We ran mBEEF on rhombohedral Co7Mo3W2Nb [R3m] (remark: another spin order may be lower) and found that its magnetic moment is 9.78 μB/formula unit.

We ran r2SCAN meta-GGA on AlCr4Se8 [F-43m] and found that its net magnetic moment is 11.00 μB/formula unit.

When orthorhombic Cu12Sb3AsS16 [Amm2] is calculated with r2SCAN+rVV10, the magnetic moment is 0.00 μB per formula unit.

We ran DFT-LDA on trigonal Os2RuZn3F18 [P3] (remark: another spin order may be lower) and found that its total spin moment is 6.0 μB/formula unit.

We ran DFT (PBEsol) on MnIr2Zn [Fm-3m] (remark: not the ground state) and found that its net magnetisation per formula unit is 3.09 μB.

We ran mBEEF on tetragonal CrTi4N4 [I4/m] (remark: another spin order may be lower) and found that its total spin moment is 1.30 μB/formula unit.

We ran r2SCAN meta-GGA on C2CuN2S2 [P21/c] (remark: another spin order may be lower) and found that its total spin moment per formula unit is 1.00 μB.

We ran r2SCAN meta-GGA on PbGe2O6 [P-31m] and found that its net magnetic moment is 0.00 μB/formula unit.